Simulation summary

## La$_{6}$MgRu$_{2}$ (C2/m, no. 12)
DFT (r2SCAN) results
reflectance (450 nm): 56 %
reflectance (550 nm): 57 %
reflectance (633 nm): 56 %
reflectance (650 nm): 55 %

## AgInGa$_{6}$ (Pmm2, no. 25)
DFT (r2SCAN) results
reflectance (450 nm): 83 %
reflectance (550 nm): 83 %
reflectance (633 nm): 81 %
reflectance (650 nm): 80 %

## YNi$_{3}$Zn$_{2}$ (Cmmm, no. 65)
DFT (r2SCAN) results
reflectance (450 nm): 55 %
reflectance (550 nm): 61 %
reflectance (633 nm): 61 %
reflectance (650 nm): 61 %

## LaAuAsF (P4/nmm)
DFT (r2SCAN) results
reflectance (450 nm): 54 %
reflectance (550 nm): 46 %
reflectance (633 nm): 46 %
reflectance (650 nm): 45 %

## Mg4HfIn5 (P4/mmm)
DFT (r2SCAN) results
reflectance (450 nm): 71 %
reflectance (550 nm): 72 %
reflectance (633 nm): 73 %
reflectance (650 nm): 74 %

## La3Au5Zn6 (Immm)
DFT (r2SCAN) results
reflectance (450 nm): 54 %
reflectance (550 nm): 63 %
reflectance (633 nm): 63 %
reflectance (650 nm): 64 %

## Hf4Bi2SbAs (P-3m1)
DFT (r2SCAN) results
reflectance (450 nm): 49 %
reflectance (550 nm): 44 %
reflectance (633 nm): 47 %
reflectance (650 nm): 48 %

## Pd$_{5}$AgTe (P4/mmm, no. 123)
DFT (r2SCAN) results
reflectance (450 nm): 58 %
reflectance (550 nm): 60 %
reflectance (633 nm): 61 %
reflectance (650 nm): 61 %

## NbPt$_{9}$Zn$_{2}$ (P4/mmm, no. 123)
DFT (r2SCAN) results
reflectance (450 nm): 63 %
reflectance (550 nm): 66 %
reflectance (633 nm): 64 %
reflectance (650 nm): 63 %

## Ba$_{2}$PdO$_{4}$ (I4/mmm, no. 139)
DFT (r2SCAN) results
reflectance (450 nm): 13 %
reflectance (550 nm): 25 %
reflectance (633 nm): 35 %
reflectance (650 nm): 33 %

## BaPdScS3 (Cmcm)
DFT (r2SCAN) results
reflectance (450 nm): 34 %
reflectance (550 nm): 26 %
reflectance (633 nm): 24 %
reflectance (650 nm): 23 %

## BaLaMg10 (Pmmm)
DFT (r2SCAN) results
reflectance (450 nm): 68 %
reflectance (550 nm): 66 %
reflectance (633 nm): 68 %
reflectance (650 nm): 69 %

## Pd7Pt5 (C2/m)
DFT (r2SCAN) results
reflectance (450 nm): 70 %
reflectance (550 nm): 77 %
reflectance (633 nm): 79 %
reflectance (650 nm): 80 %

## La$_{2}$Cu$_{3}$InSn$_{4}$ (P-4m2, no. 115)
DFT (r2SCAN) results
reflectance (450 nm): 56 %
reflectance (550 nm): 56 %
reflectance (633 nm): 56 %
reflectance (650 nm): 56 %

## LiYPtGe$_{2}$ (I-4m2, no. 119)
DFT (r2SCAN) results
reflectance (450 nm): 44 %
reflectance (550 nm): 47 %
reflectance (633 nm): 42 %
reflectance (650 nm): 44 %

## Zr$_{3}$TlS (Cmcm, no. 63)
DFT (r2SCAN) results
reflectance (450 nm): 48 %
reflectance (550 nm): 50 %
reflectance (633 nm): 52 %
reflectance (650 nm): 52 %